DFT results

| crystal | symmetry | theory | result |
|---|---|---|---|
| LaCo3Ni2 | P6/mmm | r2SCAN meta-GGA | volume of the unit cell (Z = 1) 85.74 Å³ |
| CuScTe | #129 | r2SCAN+rVV10 | unit-cell volume (6 atoms) 125.0 Å³; volume per atom 20.83 Å³ |
| KRb3Na4Te4 | #215 | DFT (PBEsol) | volume of the unit cell 489.9 Å³; number of formula units Z 1; volume per atom 40.82 Å³ |
| rutile germanium dioxide | #136 | DFT-LDA | conventional cell volume 56.37 Å³; number of formula units Z 2 |
| ZrTi4Se10 | #164 | rVV10 | cell volume 346.5 Å³; number of formula units Z 1 |
| NbWAl6 | #123 | r2SCAN+SOC | cell volume V 122.5 Å³; number of formula units Z 1 |
| Sr2CdSiF2 | #194 | r2SCAN meta-GGA | cell volume (12 atoms) 262.6 Å³ |
| Hf2NbC2N | #44 | PET-MAD-S 1.6 (machine-learned potential) | unit-cell volume (12 atoms) 141.7 Å³ |